Calculated properties

α-LiGaO2 [R-3m] | HSE06 hybrid DFT | unit cell volume (hexagonal axes): 105.5 Å³ | number of atoms in the cell: 12
MgBeSn2P2As2 [P1] | B3PW91 | unit-cell volume: 188.4 Å³ | number of atoms in the cell: 8 | volume per atom: 23.55 Å³
NaLiSe2 [P3m1] | DFT (PBEsol) | conventional cell volume: 175.5 Å³ | number of formula units Z: 2
Ge2C3 [R3m] | DFT-LDA | volume of the conventional unit cell (hexagonal axes, 30 atoms): 319.7 Å³